Ga6NbZr [P4/mmm]; DFT (r2SCAN); permittivity at 633 nm (ε1) 18; permittivity at 633 nm (ε2) 22
AgPtRu [P4/nmm]; DFT (r2SCAN); permittivity at 633 nm (ε1) -24; permittivity at 633 nm (ε2) 35
Zn3AgBa [Fmm2]; DFT (r2SCAN); permittivity at 633 nm (ε1) -15; permittivity at 633 nm (ε2) 18
Zn5Ni4Ta [P4/mmm]; DFT (r2SCAN); permittivity at 633 nm (ε1) -7.5; permittivity at 633 nm (ε2) 15
IrTe2 [C2/m]; DFT (r2SCAN); permittivity at 633 nm (ε1) 17; permittivity at 633 nm (ε2) 16
Ba3SrZn8 [P3m1]; DFT (r2SCAN); permittivity at 633 nm (ε1) -0.62; permittivity at 633 nm (ε2) 19
Y3Ag3Zn8 [Immm]; DFT (r2SCAN); permittivity at 633 nm (ε1) -11; permittivity at 633 nm (ε2) 16
Ni16Mn6P7 [Fm-3m]; DFT (r2SCAN); permittivity at 633 nm (ε1) 1.3; permittivity at 633 nm (ε2) 22
Ir4MgSr2Ge3 [P-4m2]; DFT (r2SCAN); permittivity at 633 nm (ε1) 2.3; permittivity at 633 nm (ε2) 18
Ti6CON [P42nm]; DFT (r2SCAN); permittivity at 633 nm (ε1) 4.6; permittivity at 633 nm (ε2) 20
Zn4La [I4/mmm]; DFT (r2SCAN); permittivity at 633 nm (ε1) -5.4; permittivity at 633 nm (ε2) 17
Rh4YBa [F-43m]; DFT (r2SCAN); permittivity at 633 nm (ε1) -13; permittivity at 633 nm (ε2) 20
Cu3Y3Si [C2/m]; DFT (r2SCAN); permittivity at 633 nm (ε1) -4.5; permittivity at 633 nm (ε2) 14
Ga2CuPtLa [P4/nmm]; DFT (r2SCAN); permittivity at 633 nm (ε1) -9.0; permittivity at 633 nm (ε2) 16
SrPd3In2 [P63/mmc]; DFT (r2SCAN); permittivity at 633 nm (ε1) -4.0; permittivity at 633 nm (ε2) 6.5
SrIrPdGa2 [P4/nmm]; DFT (r2SCAN); permittivity at 633 nm (ε1) -9.6; permittivity at 633 nm (ε2) 19
MgY3Ca3Te8 [R-3m]; r2SCAN+rVV10; permittivity at 633 nm (ε1) 7.2; permittivity at 633 nm (ε2) 0.50
Mn2YSi2C [P4/mmm]; DFT (r2SCAN); permittivity at 633 nm (ε1) 0.60; permittivity at 633 nm (ε2) 18
Ni5MnSb [P4/mmm]; DFT (r2SCAN); permittivity at 633 nm (ε1) -12; permittivity at 633 nm (ε2) 25
Mg2Ni6C [Fm-3m]; DFT (r2SCAN); permittivity at 633 nm (ε1) -5.8; permittivity at 633 nm (ε2) 13
In4Ge [C2/m]; DFT (r2SCAN); permittivity at 633 nm (ε1) -35; permittivity at 633 nm (ε2) 27
NiHf2Si2 [P4/mbm]; DFT (r2SCAN); permittivity at 633 nm (ε1) 0.33; permittivity at 633 nm (ε2) 23
SnCuPdIr [F-43m]; DFT (r2SCAN); permittivity at 633 nm (ε1) -3.7; permittivity at 633 nm (ε2) 12
GaHf2Ge3 [Amm2]; DFT (r2SCAN); permittivity at 633 nm (ε1) 9.9; permittivity at 633 nm (ε2) 24
Mg5Ca [F-43m]; DFT (r2SCAN); permittivity at 633 nm (ε1) -24; permittivity at 633 nm (ε2) 9.0
InLaSr2O [P4/mmm]; r2SCAN+rVV10; permittivity at 633 nm (ε1) 0.24; permittivity at 633 nm (ε2) 16
V8Ta3Hf [P3m1]; DFT (r2SCAN); permittivity at 633 nm (ε1) 3.4; permittivity at 633 nm (ε2) 37
Ga5Ag2Ca [Immm]; DFT (r2SCAN); permittivity at 633 nm (ε1) -17; permittivity at 633 nm (ε2) 33
AuIrSr2N [P4/mmm]; DFT (r2SCAN); permittivity at 633 nm (ε1) -2.0; permittivity at 633 nm (ε2) 14
InBiS2 [P2]; r2SCAN+rVV10; permittivity at 633 nm (ε1) 5.7; permittivity at 633 nm (ε2) 5.0
Ga2Y5Ge [I4/mcm]; DFT (r2SCAN); permittivity at 633 nm (ε1) -4.0; permittivity at 633 nm (ε2) 12
Mg5PdAu2 [Pbam]; DFT (r2SCAN); permittivity at 633 nm (ε1) -20; permittivity at 633 nm (ε2) 10